DFT results

| Crystal | Space group | Method | Remark | Result |
|---|---|---|---|---|
| tetradymite (Bi2Te2S) | R-3m | r2SCAN with spin–orbit coupling | The undoped crystal's own electrons and holes change the coefficient by 10 μV/K or more up to 10¹⁸ per cm³ at 300 K, up to 10¹⁹ at 600 K and up to 10²⁰ at 900 K, and the second set's often at heavier doping and lower temperature too. Those values, of which some even have their sign reversed, hang on the gap, and on giving electrons and holes the same relaxation time. r2SCAN usually makes a gap too narrow. HSE06 gives these bands a gap of 0.18 eV | intrinsic S at T = 300 K (DOS scattering model) -318 μV K⁻¹; intrinsic S at T = 600 K (DOS scattering model) -177 μV K⁻¹; intrinsic S at T = 900 K (DOS scattering model) -129 μV K⁻¹ |
| BiCuW2O8 | P-1 | r2SCAN with spin–orbit coupling | The undoped crystal's own electrons and holes change the coefficient by 10 μV/K or more up to 10¹⁸ per cm³ at 600 K and up to 10¹⁹ at 900 K, and the second set's often at heavier doping and lower temperature too. Those values, of which some even have their sign reversed, hang on the gap, and on giving electrons and holes the same relaxation time. r2SCAN usually makes a gap too narrow. HSE06 gives these bands a gap of 1.81 eV; The holes are so heavy that they may hop rather than move in bands, which the calculation assumes | intrinsic S at T = 600 K (DOS scattering model) -764 μV K⁻¹; intrinsic S at T = 900 K (DOS scattering model) -516 μV K⁻¹ |